Computed values

Q: What does r²SCAN+rVV10 give for Rb$_{2}$Ce$_{2}$Te$_{5}$ in Cmce?
A: The E_above_hull is 106 meV atom⁻¹, the crystal binding energy relative to isolated atoms is 3.92 eV/atom, the ρ is 5.57 g cm⁻³ and the ΔH$_{f}$ (incl. SOC) is -1.391 eV/atom.

Q: What does r²SCAN+U give for Rb$_{2}$Co$_{2}$O$_{3}$ in Pnma?
A: The E_above_hull is 17 meV atom⁻¹ and the ρ is 3.92 g cm⁻³.

Task: estimate the r²SCAN+rVV10 result for C7H12AgN5S3 in P-1.
Answer: E_above_hull 133 meV atom⁻¹, crystal binding energy relative to isolated atoms 4.33 eV/atom and ρ 2.19 g cm⁻³

Q: What does r²SCAN+rVV10 give for Ba$_{14}$Sn$_{3}$As$_{12}$ in R3?
A: The E_above_hull is 0.0 meV atom⁻¹, the crystal binding energy relative to isolated atoms is 3.96 eV/atom, the ρ is 5.41 g cm⁻³ and the ΔH$_{f}$ (incl. SOC) is -1.264 eV/atom.

Task: estimate the r2SCAN meta-GGA result for Rb$_{3}$TlOs$_{2}$O$_{8}$ in P$\bar{3}$m1.
Answer: E_above_hull 79 meV atom⁻¹, crystal binding energy relative to isolated atoms 4.44 eV/atom, ρ 5.69 g cm⁻³ and ΔH$_{f}$ (incl. SOC) -1.335 eV/atom

Q: What does r2SCAN meta-GGA give for CuAu-type In$_{0.5}$Ga$_{0.5}$P?
A: The E_above_hull is 29 meV atom⁻¹, the crystal binding energy relative to isolated atoms is 3.43 eV/atom and the ρ is 4.47 g cm⁻³.

Task: estimate the r2SCAN meta-GGA result for Fr2Mg3H8 in C2/m.
Answer: E_above_hull 38 meV atom⁻¹, ρ 3.87 g cm⁻³ and ΔH$_{f}$ (incl. SOC) -0.259 eV/atom

Q: What does r2SCAN meta-GGA give for RaPdO2 in Cmcm?
A: The E_above_hull is 0.0 meV atom⁻¹, the crystal binding energy relative to isolated atoms is 4.53 eV/atom, the ρ is 8.11 g cm⁻³ and the ΔH$_{f}$ (incl. SOC) is -1.718 eV/atom.

Q: What does r²SCAN+U give for LiPuVF$_{6}$ in P$\bar{3}$1c?
A: The E_above_hull is 65 meV atom⁻¹, the ρ is 5.71 g cm⁻³ and the ΔH$_{f}$ (incl. SOC) is -3.492 eV/atom.

Task: estimate the r²SCAN+rVV10 result for K2SeBr4 in I4/mmm.
Answer: E_above_hull 33 meV atom⁻¹, crystal binding energy relative to isolated atoms 2.68 eV/atom and ρ 3.40 g cm⁻³

Task: estimate the r²SCAN+rVV10 result for C$_{12}$H$_{10}$Br$_{2}$O$_{6}$ in P2$_{1}$/c.
Answer: E_above_hull 297 meV atom⁻¹, crystal binding energy relative to isolated atoms 4.87 eV/atom and ρ 2.01 g cm⁻³

Q: What does r²SCAN+rVV10 give for HfP$_{2}$S$_{8}$ in C2/m?
A: The E_above_hull is 89 meV atom⁻¹, the crystal binding energy relative to isolated atoms is 4.06 eV/atom, the ρ is 3.12 g cm⁻³ and the ΔH$_{f}$ (incl. SOC) is -0.565 eV/atom.

Task: estimate the r²SCAN+rVV10 result for Ca2InAlSe5 in Cmc21.
Answer: E_above_hull 36 meV atom⁻¹, crystal binding energy relative to isolated atoms 4.18 eV/atom and ρ 4.68 g cm⁻³

Q: What does r²SCAN+rVV10 give for C30H28N2O4 in P-1?
A: The E_above_hull is 161 meV atom⁻¹, the crystal binding energy relative to isolated atoms is 5.12 eV/atom and the ρ is 1.41 g cm⁻³.

Q: What does r²SCAN+rVV10 give for SnSiO$_{3}$ in R$\bar{3}$?
A: The E_above_hull is 50 meV atom⁻¹, the crystal binding energy relative to isolated atoms is 5.73 eV/atom, the ρ is 4.86 g cm⁻³ and the ΔH$_{f}$ (incl. SOC) is -2.364 eV/atom.

Task: estimate the r2SCAN meta-GGA result for IrPTe in P2$_{1}$3.
Answer: E_above_hull 7 meV atom⁻¹, crystal binding energy relative to isolated atoms 4.84 eV/atom, ρ 10.45 g cm⁻³ and ΔH$_{f}$ (incl. SOC) -0.563 eV/atom

Q: What does r²SCAN+U give for GdV$_{2}$O$_{4}$ in C2?
A: The E_above_hull is 54 meV atom⁻¹ and the ρ is 6.66 g cm⁻³.

Q: What does r²SCAN+rVV10 give for LiBa2As2 in C2/m?
A: The E_above_hull is 51 meV atom⁻¹, the crystal binding energy relative to isolated atoms is 3.63 eV/atom and the ρ is 4.94 g cm⁻³.

Q: What does r²SCAN+rVV10 give for K2PdPo2 in Immm?
A: The E_above_hull is 10 meV atom⁻¹, the crystal binding energy relative to isolated atoms is 2.99 eV/atom, the ρ is 5.87 g cm⁻³ and the ΔH$_{f}$ (incl. SOC) is -0.686 eV/atom.

Task: estimate the r2SCAN meta-GGA result for ZnTiO3 in R-3c.
Answer: E_above_hull 67 meV atom⁻¹, crystal binding energy relative to isolated atoms 5.53 eV/atom and ρ 5.23 g cm⁻³
In experiments on ZnTiO3 (R-3), the density is 5.16 g/cm³.

Task: estimate the r²SCAN+rVV10 result for CoTaS4 in Pmn21.
Answer: E_above_hull 0.0 meV atom⁻¹, crystal binding energy relative to isolated atoms 5.14 eV/atom, ρ 5.54 g cm⁻³ and ΔH$_{f}$ (incl. SOC) -0.861 eV/atom

Task: estimate the r2SCAN meta-GGA result for K$_{2}$LiRuF$_{6}$ in I4/mmm.
Answer: E_above_hull 0.0 meV atom⁻¹, crystal binding energy relative to isolated atoms 4.17 eV/atom and ρ 3.82 g cm⁻³

Task: estimate the r2SCAN meta-GGA result for BaSiN$_{2}$ in Pnma.
Answer: E_above_hull 91 meV atom⁻¹, crystal binding energy relative to isolated atoms 5.35 eV/atom and ρ 5.45 g cm⁻³

Q: What does r²SCAN+U give for YCrGeO$_{5}$ in Pbam?
A: The E_above_hull is 0.0 meV atom⁻¹ and the ρ is 5.52 g cm⁻³.

Q: What does r2SCAN meta-GGA give for CuAuSe2S2 in P21/m?
A: The E_above_hull is 42 meV atom⁻¹, the crystal binding energy relative to isolated atoms is 3.15 eV/atom, the ρ is 6.37 g cm⁻³ and the ΔH$_{f}$ (incl. SOC) is -0.104 eV/atom.

Q: What does r2SCAN meta-GGA give for Nd2V2O4(SeO3)4·H2O in C2/c (remark: 4f levels left out)?
A: The E_above_hull is 0.0 meV atom⁻¹ and the ρ is 4.52 g cm⁻³.

Task: estimate the r²SCAN+rVV10 result for Tl$_{4}$BiBr$_{7}$ in C2/m.
Answer: E_above_hull 65 meV atom⁻¹, crystal binding energy relative to isolated atoms 2.73 eV/atom, ρ 6.38 g cm⁻³ and ΔH$_{f}$ (incl. SOC) -0.784 eV/atom

Task: estimate the r²SCAN+rVV10 result for Bi$_{4}$GeTe$_{6}$S in P$\bar{3}$m1.
Answer: E_above_hull 18 meV atom⁻¹, crystal binding energy relative to isolated atoms 2.95 eV/atom, ρ 7.33 g cm⁻³ and ΔH$_{f}$ (incl. SOC) -0.185 eV/atom

Task: estimate the r²SCAN+rVV10 result for Cs2HgUCl6 in P21/m.
Answer: E_above_hull 82 meV atom⁻¹, crystal binding energy relative to isolated atoms 3.68 eV/atom, ρ 4.27 g cm⁻³ and ΔH$_{f}$ (incl. SOC) -2.051 eV/atom

Q: What does r2SCAN meta-GGA give for V$_{9}$Te$_{8}$ in P1?
A: The E_above_hull is 62 meV atom⁻¹, the crystal binding energy relative to isolated atoms is 4.08 eV/atom, the ρ is 6.23 g cm⁻³ and the ΔH$_{f}$ (incl. SOC) is -0.527 eV/atom.

Task: estimate the r²SCAN+rVV10 result for TlCdSF in R$\bar{3}$m.
Answer: E_above_hull 98 meV atom⁻¹, crystal binding energy relative to isolated atoms 3.15 eV/atom, ρ 6.40 g cm⁻³ and ΔH$_{f}$ (incl. SOC) -1.196 eV/atom

Task: estimate the r2SCAN meta-GGA result for SrPdP$_{2}$O$_{7}$ in Imma.
Answer: E_above_hull 0.0 meV atom⁻¹, crystal binding energy relative to isolated atoms 5.32 eV/atom and ρ 4.09 g cm⁻³